First-principles data

Cd₂SeTe in R3̄m | DFT-LDA | volume of the unit cell (hexagonal axes): 290.8 Å³ | number of formula units Z: 3 | volume per atom: 24.24 Å³
intermetallic NbVCo in Amm2 | GGA-PBE | conventional cell volume (Z = 8): 335.0 Å³
rhombohedral Sb₂Se₃ | r²SCAN+rVV10 | unit cell volume (hexagonal axes): 407.5 Å³ | number of formula units Z: 3 | volume per atom: 27.16 Å³
La₃YO₆ (lanthanum yttrium oxide) in P3m1 | GGA-PBEsol | unit cell volume (10 atoms): 153.0 Å³
NiMn₁₂Cl₂₀F₆ in P3̄ | r²SCAN+U | cell volume V: 853.3 Å³ | number of atoms in the cell: 39
rock-salt YS in Fm-3m | PET-OMAD-S (machine-learned potential) | unit cell volume (Z = 4): 162.6 Å³ | volume per atom: 20.32 Å³
A15 Nb₃Al | MS1 | volume of the unit cell (Z = 2): 138.2 Å³ | volume per atom: 17.28 Å³
AuBiO2 in C2/m | HSE | unit-cell volume (Z = 4): 295.9 Å³